{"formula": "Ag3TaTe2Se2", "sg": "Cmm2", "xc": "r2SCAN+rVV10 and r2SCAN", "Fröhlich α (electrons)": 0.319, "stabilisation energy of the electron polaron [meV]": 5.8, "polaron-renormalized electron effective mass [m0]": 1.1, "hole polaron coupling constant (Froehlich alpha)": 0.221, "polaron binding energy for holes [meV]": 4.0, "hole effective mass including the polaron correction [m0]": 0.51}
{"formula": "Ba6PtS5", "sg": "No. 12", "xc": "r2SCAN+rVV10 and r2SCAN", "Fröhlich α (electrons)": 3.25, "stabilisation energy of the electron polaron [meV]": 97, "polaron-renormalized electron effective mass [m0]": 2.9, "average longitudinal optical (LO) phonon energy [meV]": 29}
{"formula": "GeOF2", "sg": "Pnna", "xc": "r2SCAN+rVV10 and r2SCAN", "Fröhlich α (electrons)": 2.84, "stabilisation energy of the electron polaron [meV]": 144, "polaron-renormalized electron effective mass [m0]": 1.1, "average longitudinal optical (LO) phonon energy [meV]": 49}